With r2SCAN, we obtain for LaPd2Al (R-3m) a unit cell volume (hexagonal axes, Z = 3) of 250.9 Å³.
With r2SCAN, we obtain for Ba4SnGe3O12 (P1) a unit cell volume of 347.9 Å³ and a number of formula units Z of 1.
With PBEsol, we obtain for LiScNCl (R3m) a unit cell volume (hexagonal axes) of 165.3 Å³ and a number of formula units Z of 3.
With r2SCAN+SOC, we obtain for Ti2Ir2SiGe (P-6m2) a unit cell volume of 87.85 Å³ and a number of formula units Z of 1.
Calculations on AgAl (P-6m2) with PBEsol yield a unit cell volume of 32.38 Å³, a number of atoms in the cell of 2 and a volume per atom of 16.19 Å³.
Calculations on UMn2Si2 (I4/mmm) with r2SCAN yield a unit cell volume (Z = 2) of 166.2 Å³.
With r2SCAN+rVV10, we obtain for SbO(PO4) (C2/c) a unit cell volume of 344.1 Å³ and a number of formula units Z of 4.
Calculations on Co2WSi3 (P-4m2) with optB86b-vdW yield a unit cell volume of 81.34 Å³, a number of formula units Z of 1 and a volume per atom of 13.56 Å³.